{"compound": "KVO6S", "space_group": "P212121, #19", "method": "r2SCAN meta-GGA", "mean on site force constant (K) [N/m]": 29, "mean on site force constant (V) [N/m]": 651, "mean on site force constant (S) [N/m]": 1221, "mean on site force constant (O) [N/m]": 335}
{"compound": "Ni3CoZr4", "space_group": "Pmm2, #25", "method": "r2SCAN meta-GGA", "elastic constant (C11) [GPa]": 189, "elastic constant (C12) [GPa]": 118, "elastic constant (C13) [GPa]": 100, "elastic constant (C22) [GPa]": 203, "elastic constant (C23) [GPa]": 129, "elastic constant (C33) [GPa]": 206}
{"compound": "C10H26IKN2O6", "space_group": "P-1, #2", "method": "r2SCAN+rVV10 shifted to the HSE06 gap", "onset of direct absorption at 1 per μm [eV]": 5.99, "calculated onset above band gap [eV]": 0.04, "onset of direct absorption at 10 per μm [eV]": 6.64, "direct absorption at 589 nm [per μm]": 0.00, "efficiency of an ideal solar cell 0.5 μm thick by direct absorption [%]": 0.0}
{"compound": "ZnPdGd", "space_group": "P-62m, #189", "system": "(11-21)-oriented surface, terminated by 2 Pd over 2 Gd", "method": "r2SCAN meta-GGA", "work function [eV]": 3.3}
{"compound": "ZnRh3", "space_group": "I4/mmm, #139", "method": "r2SCAN meta-GGA", "bulk modulus [GPa]": 235}
{"compound": "Mo2PuLi2O10", "space_group": "P-1, #2", "method": "r2SCAN+U", "mean Bader charge (Li) [e]": 0.92, "mean Bader charge (Pu) [e]": 2.82, "mean Bader charge (Mo) [e]": 2.79, "mean Bader charge (O) [e]": -1.02}
{"compound": "amorphous ZrO2–crystalline W3Ta interface, interfacial oxygen 2 nm⁻²", "method": "r2SCAN meta-GGA", "remark": "a learned potential made the glass; this method failed its lab check", "effective work function [eV]": 4.071}
{"compound": "Al2MgBa6", "space_group": "Immm, #71", "method": "r2SCAN meta-GGA", "electrons outside the atoms per formula unit": 0.43}
{"compound": "C22H26Br2N2O2", "space_group": "P-1, #2", "method": "r2SCAN+rVV10", "calculated band gap [eV]": 2.9}
{"compound": "WSc3O", "space_group": "Pm-3m, #221", "method": "r2SCAN+D3(BJ)", "volume [Å³/atom]": 16}
{"compound": "MgO", "space_group": "P63/mmc", "method": "r2SCAN meta-GGA", "gap slope with pressure [meV/GPa]": 55.0, "calculated gap slope with log volume [eV]": -9.08, "calculated least direct gap slope with log volume [eV]": -9.09, "hydrostatic bulk modulus [GPa]": 165, "experiment": "MgO (periclase, Fm-3m): bulk modulus = 160 GPa (isothermal)"}
{"compound": "In4CdSb4Se", "space_group": "R3m, #160", "method": "DFT (PBEsol)", "lowest optical phonon at the zone centre (negative if imaginary) [cm⁻¹]": 23.69}
{"compound": "Cr5GaS8", "space_group": "Cm, #8", "method": "r2SCAN meta-GGA", "Neel temperature [K]": 127, "mean field temperature [K]": 238, "Curie Weiss temperature [K]": -16, "magnon bandwidth [meV]": 60, "fastest magnon speed [km/s]": 7.0, "slowest magnon speed [km/s]": 5.6}
{"compound": "AlCoFeSi", "space_group": "Pmmm, #47", "method": "r2SCAN meta-GGA", "Curie temperature [K]": 87, "mean field temperature [K]": 148, "Curie Weiss temperature [K]": 148, "magnon bandwidth [meV]": 281}
{"compound": "Pt3Sn(111) deposited on Si2N2O(110)", "method": "r2SCAN+rVV10 with HSE06 band edges", "electron barrier [eV]": 4.62}
{"compound": "YSbAs2", "space_group": "Pm, #6", "method": "r2SCAN+rVV10", "reflectance (450 nm) [%]": 51, "reflectance (550 nm) [%]": 57, "reflectance (633 nm) [%]": 56, "reflectance (650 nm) [%]": 56}